Calculated properties

We ran r2SCAN+U on Mo2O(PO4) (I41/amd) and found that its density is 4.99 g/cm³ and its energy above competing phases is 172 meV/atom.
When SrMgAl4 (P6/mmm) ([11-20] axis strained uniaxially by -1%) is calculated with r2SCAN meta-GGA (remark: doubtful: the k-mesh, or the interpolation on it, may be too coarse), the density is 2.705 g/cm³, the mean distance to the nearest neighbour is 2.853 Å, the shortest distance from Sr to its first shell of neighbours is 3.450 Å and the mean transverse strain is 0.622 %.
We ran r2SCAN meta-GGA on Hf5FePd14 (P4/m) and found that its density is 12.93 g/cm³, its cohesive energy is 5.48 eV/atom and its states at Fermi level is 0.12 per eV per atom.
When ReIr4 (I4/m) is calculated with r2SCAN meta-GGA, the density is 22.23 g/cm³, the energy above competing phases is 57 meV/atom, the cohesive energy is 7.32 eV/atom and the states at Fermi level is 0.79 per eV per atom.
When Nb2Te2Se (P21/m) is calculated with r2SCAN+rVV10, the density is 6.73 g/cm³, the energy above competing phases is 64 meV/atom, the cohesive energy is 4.91 eV/atom and the states at Fermi level is 0.36 per eV per atom.
We ran r2SCAN meta-GGA on B24Nb8Ta39Ti29 glass (remark: a learned potential made the glass) and found that its density is 10.427 g/cm³ and its formation energy is -0.142 eV/atom.
When Ti5N2 (C2/c) is calculated with r2SCAN+rVV10, the density is 4.86 g/cm³, the energy above competing phases is 31 meV/atom, the cohesive energy is 6.14 eV/atom and the states at Fermi level is 0.52 per eV per atom.
We ran r2SCAN+rVV10 on KRe2O4F7 (P2/c) and found that its density is 5.27 g/cm³, its energy above competing phases is -27 meV/atom and its cohesive energy is 4.83 eV/atom.
We ran r2SCAN meta-GGA on CaPd2O2(SeO4) (P-1) and found that its density is 5.12 g/cm³, its energy above competing phases is 79 meV/atom, its cohesive energy is 4.23 eV/atom and its states at Fermi level is 0.15 per eV per atom.
When amorphous Hf0.76Nb0.24O2.12 is calculated with r2SCAN+rVV10 (remark: a learned potential made the glass), the density is 8.103 g/cm³, the Young's modulus is 131 GPa, the mean coordination of the cations is 6.29, the mean bond length is 2.076 Å and the formation energy is -3.49 eV/atom.
When chalcopyrite In0.5Al0.5As (I-42d) is calculated with r2SCAN meta-GGA, the density is 4.76 g/cm³, the energy above competing phases is 2 meV/atom and the cohesive energy is 3.44 eV/atom.
We ran r2SCAN meta-GGA on SrAgSn2 (Cmcm) and found that its density is 6.44 g/cm³.